Calculated properties

Calculations on Sc2ClF5 in Amm2 with a learned potential, harmonic, at constant volume, on a structure that the potential relaxed and DFT didn't yield a MLIP harmonic CV(298 K) of 168.0 J/(mol K). Calculations on WC-type ZrTe (element: Te) with r²SCAN+rVV10, harmonic, at constant volume yield a constant-volume heat capacity at 298 K (r2SCAN, harmonic approximation) of 47.4 J/(mol K). Calculations on Al1 As2 B1 in R3m with PET-OMAD-S (machine-learned potential) yield a minimum optical phonon frequency ω_min at the Γ point (imaginary modes negative) of 82.14 1/cm, a linear CTE α_avg (300 K) of 4.894 10⁻⁶/K, a linear thermal expansion coefficient perpendicular to the c axis at 300 K of 9.059 10⁻⁶/K, an αc at 300 K of -3.436 10⁻⁶/K, a mode-averaged Grüneisen parameter at T = 300 K of 0.658 and a Cp at 300 K of 82.28 J/(mol K). With PET-OMat, quasi-harmonic to first order, at constant pressure, on a structure that the potential relaxed and DFT didn't, we obtain for Ba1 Rh1 Si3 in I4mm a MLIP-predicted specific heat at constant pressure at 300 K of 117.5 J/(mol K). Calculations on Ca3 F16 Li8 Mg1 in I4/mmm with r²SCAN, harmonic, at constant volume yield a constant-volume heat capacity at 298 K (r2SCAN, harmonic approximation) of 574 J/(mol K). With a learned potential, harmonic, at constant volume, on a structure that the potential relaxed and DFT didn't, we obtain for Br6 Cs1 Sn1 Tl1 in F-43m (element: Tl) a MLIP harmonic CV(298 K) of 218.7 J/(mol K). With r²SCAN, harmonic, at constant volume, we obtain for La1 Se2 Tl1 in P63/mmc (element: Tl) a constant-volume heat capacity at 298 K (r2SCAN, harmonic approximation) of 97.6 J/(mol K). With r²SCAN+rVV10, harmonic, we obtain for antiperovskite La3SnC a first phonon band gap edge ratio from r2SCAN (upper/lower, 1 when there is no gap) of 1.15, a ZPVE (r²SCAN) of 23.8 meV/atom and a r2SCAN vibrational entropy at 298 K of 215.0 J/(mol K). With PBEsol, harmonic, we obtain for H3 Ni4 in I-42m (element: H) a ratio of upper to lower edge frequency of the lowest phonon band gap (PBEsol, 1 if no gap) of 3.25, a PBEsol zero-point energy of 118.2 meV/atom, a harmonic lattice entropy at 298 K from PBEsol phonons of 137.2 J/(mol K), an isochoric heat capacity at T = 298 K from harmonic lattice dynamics (DFT-PBEsol) of 100.8 J/(mol K), an average H vibrational frequency (PBEsol) of 1252 1/cm and a 1D u_rms (H, 298 K, PBEsol) of 0.151 angstrom. With PET-OMat, harmonic, at constant volume, on a structure that the potential relaxed and DFT didn't, we obtain for Cr5 Eu2 O10 in P-1 a MLIP harmonic CV(298 K) of 325 J/(mol K). With PET-OMAD, quasi-harmonic to first order, at constant pressure (on a structure that the potential relaxed and DFT didn't), we obtain for Ti6SbTe in Pm-3 a MLIP-predicted specific heat at constant pressure at 300 K of 191.2 J/(mol K). Calculations on Be2 La1 Pd3 in P6/mmm with a learned potential, harmonic, on a structure that the potential relaxed and DFT didn't yield an upper edge divided by lower edge of the lowest-frequency gap in the phonon spectrum computed with a machine-learning force field (1 without a gap) of 1.4, a zero-point energy from a machine-learned potential of 41.4 meV/atom and a vibrational entropy at 298 K from a machine-learning potential of 184.2 J/(mol K).